Computed values

According to r2SCAN+rVV10, Na3AlF6 (R3) has a formation energy of -3.42 eV per atom. Measurements on Na3AlF6 (cryolite, P21/c) find a formation enthalpy of -3318 kJ/mol (298 K).